Q: What does r2SCAN, with independent particles give for PrRe4B4 [P42/n]?
A: The film k at 193 nm is 2.24, the index of refraction of the film at 193 nm is 2.06 and the thickness for OD 3 at 193 nm is 47 nm.

Q: What does r2SCAN with the gap of HSE06, with independent particles give for Ba3Ta6Si4O26 [P-62m]?
A: The film k at 193 nm is 0.84 and the index of refraction of the film at 193 nm is 2.34.

Task: estimate the r2SCAN, with independent particles result for Fe2Ir [Cmcm].
Answer: film k at 193 nm 1.88, index of refraction of the film at 193 nm 1.16 and thickness for OD 3 at 193 nm 59 nm

Q: What does r2SCAN+rVV10, with independent particles give for Y4Sb3 [I-43d]?
A: The film k at 193 nm is 2.21, the index of refraction of the film at 193 nm is 1.64 and the thickness for OD 3 at 193 nm is 49 nm.

Task: estimate the r2SCAN, with independent particles result for Heusler Rh2MnGe.
Answer: film k at 193 nm 1.81, index of refraction of the film at 193 nm 1.77 and thickness for OD 3 at 193 nm 59 nm

Task: estimate the r2SCAN, with independent particles result for SrLaBi [I4/mmm].
Answer: film k at 193 nm 1.83, index of refraction of the film at 193 nm 1.05 and thickness for OD 3 at 193 nm 61 nm

Task: estimate the r2SCAN+rVV10, with independent particles result for MgPd3As [C2/m].
Answer: film k at 193 nm 1.64, index of refraction of the film at 193 nm 1.47 and thickness for OD 3 at 193 nm 67 nm